compound; symmetry; system; theory; remark; result
CuAlTe2 (110)/ZnIn2Te4 (100); -; -; r2SCAN+rVV10; -; "work of separation 0.358 J/m²; shortest distance across 2.53 Å; interface dipole -0.567 eV"
Ga2AlSb3; I-4m2; interstitial Sb; r2SCAN+rVV10 with HSE06 band edges; -; "transition level above valence band (0/-1) 0.77 eV; transition level below conduction band (0/-1) 0.41 eV"
In3Sn2; Immm; -; r²SCAN; -; "field gradient Vzz (Sn) 4.00 ×10²¹ V/m²; field gradient's asymmetry (Sn) 0.07"
rhombohedral GaSF; R3m; at 4 GPa; rVV10; -; lowest optical phonon at the zone centre (negative if imaginary) 115.3 cm⁻¹
orthorhombic La2Cu3Ga; Fmmm; -; r²SCAN; elastically unstable; "elastic constant (C44) 14.4 GPa; elastic constant (C55) 5.1 GPa; elastic constant (C66) -4.3 GPa"
amorphous La38Ti33Hf29 oxide; -; -; r2SCAN+rVV10; a learned potential made the glass; "electronic dielectric constant 4.48; static dielectric constant 24.1"
orthorhombic Ba4AgAuO; Cmcm; -; r²SCAN; -; "permittivity at 633 nm (ε1) -2.0; permittivity at 633 nm (ε2) 6.0"
cubic Ho3AlC; Pm-3m; electrons; r2SCAN+SOC; The undoped crystal's own electrons and holes change the coefficient by 10 μV/K or more up to 10²⁰ per cm³ at 300 K, up to 10²⁰ at 600 K and up to 10²¹ at 900 K, and the second set's often at heavier doping and lower temperature too. Those values hang on the overlap, and on giving electrons and holes the same relaxation time. r2SCAN can close a real gap. In the DFT code and without spin-orbit coupling, HSE06 gives these bands no gap; "highest power factor over relaxation time (300 K) 6.4 ×10¹⁰ W/(m K² s); highest power factor over relaxation time (600 K) 17 ×10¹⁰ W/(m K² s); highest power factor over relaxation time (900 K) 27 ×10¹⁰ W/(m K² s)"